## Ta3Ti2WRu6 (Imm2)
PBEsol results
unit-cell volume: 357.9 Å³
number of formula units Z: 2
volume per atom: 14.91 Å³

## α-iron
LDA results
volume of the unit cell: 20.93 Å³
number of atoms in the cell: 2

## Hf<sub>2</sub>ZrN<sub>2</sub> (R-3m)
r²SCAN+rVV10 results
unit cell volume (hexagonal axes, Z = 3): 209.2 Å³

## LiSnF<sub>3</sub> (R3m)
r²SCAN+rVV10 results
volume of the unit cell (hexagonal axes): 193.4 Å³
number of atoms in the cell: 15

## Cs<sub>2</sub>CdTiO<sub>4</sub> (I-4)
LDA results
unit cell volume: 304.5 Å³
number of formula units Z: 2
volume per atom: 19.03 Å³

## SrSnS2 (Amm2)
PET-OMAD-S (machine-learned potential) results
unit-cell volume: 191.0 Å³
number of atoms in the cell: 8

## CdHgBeTe<sub>3</sub> (P3m1)
MACE-MPA-0 (machine-learned potential) results
unit-cell volume: 192.2 Å³
number of formula units Z: 1

## KSrSb (P6<sub>3</sub>/mmc)
mBEEF results
conventional cell volume (6 atoms): 215.4 Å³
volume per atom: 35.89 Å³

## CsCl-type LiAg
r2SCAN results
conventional cell volume: 31.04 Å³
number of atoms in the cell: 2

## Cu<sub>5</sub>ZnPt<sub>2</sub>O<sub>8</sub> (Immm)
r²SCANh results
unit cell volume (32 atoms): 362.9 Å³
volume per atom: 11.34 Å³

## CrTiCl<sub>8</sub> (F-43m)
PBE results
unit cell volume (40 atoms): 1770 Å³

## Th2MgGe2 (P4/mbm)
r2SCAN results
conventional cell volume (Z = 2): 243.6 Å³
volume per atom: 24.36 Å³

## BaBiS2F (P4/nmm)
SevenNet-l3i5 (machine-learned potential) results
cell volume V (10 atoms): 254.0 Å³

## Pd5CdP (P4/mmm)
SevenNet-0 (machine-learned potential) results
volume of the conventional unit cell: 112.0 Å³
number of formula units Z: 1

## Y<sub>5</sub>ZrSb<sub>6</sub> (C2/m)
PBEsol results
unit cell volume: 664.0 Å³
number of formula units Z: 2

## K3BiO3 (I-43m)
r2SCAN results
unit-cell volume: 1222 Å³
number of atoms in the cell: 56
volume per atom: 21.82 Å³

## HfTcSb (I4/mmm)
r2SCAN results
unit cell volume (12 atoms): 243.7 Å³

## LuZnSn<sub>2</sub> (P4/nmm)
r²SCAN+SOC results
unit cell volume: 177.6 Å³
number of formula units Z: 2

## CoGaAl<sub>2</sub> (Cmcm)
BEEF-vdW results
unit cell volume (16 atoms): 229.4 Å³

## Mo<sub>3</sub>Ag (Pm-3m)
PBEsol results
unit cell volume (4 atoms): 61.50 Å³

## Na2CuBi (Cmcm)
HSE06 results
unit cell volume: 417.8 Å³
number of atoms in the cell: 16

## CdTe (R3m)
PBEsol results
unit cell volume (hexagonal axes): 820.2 Å³
number of formula units Z: 12

## Ag3CeSb2 (P-3m1)
PBEsol results
cell volume V: 132.5 Å³
number of atoms in the cell: 6

## LaY<sub>3</sub> (Pm-3m)
PET-OMAD-S (machine-learned potential) results
unit cell volume (4 atoms): 127.6 Å³

## EuPd<sub>6</sub>Si<sub>6</sub> (Ibam)
PBE+U results
cell volume (52 atoms): 831.0 Å³

## Sr<sub>2</sub>InBi<sub>4</sub> (P-4m2)
r²SCAN+rVV10 results
cell volume V (7 atoms): 243.0 Å³

## ordered Ge<sub>0.875</sub>Sn<sub>0.125</sub> (Pmn2<sub>1</sub>)
PET-OMAD-S (machine-learned potential) results
unit cell volume (16 atoms): 387.3 Å³

## VSnS2Se2 (P3m1)
PBE+D3(BJ) results
volume of the conventional unit cell (6 atoms): 126.5 Å³

## TiTaC<sub>2</sub> (R-3m)
MACE-MPA-0 (machine-learned potential) results
conventional cell volume (hexagonal axes, Z = 3): 128.0 Å³

## YLuB<sub>4</sub>C<sub>4</sub> (P4/m)
TPSS results
conventional cell volume: 97.13 Å³
number of formula units Z: 1
volume per atom: 9.713 Å³

## ScCuZn (Amm2)
r2SCAN results
volume of the conventional unit cell (24 atoms): 373.2 Å³

## NiCr<sub>2</sub>Te<sub>6</sub> (P-31m)
r²SCAN+rVV10 results
cell volume: 229.0 Å³
number of formula units Z: 1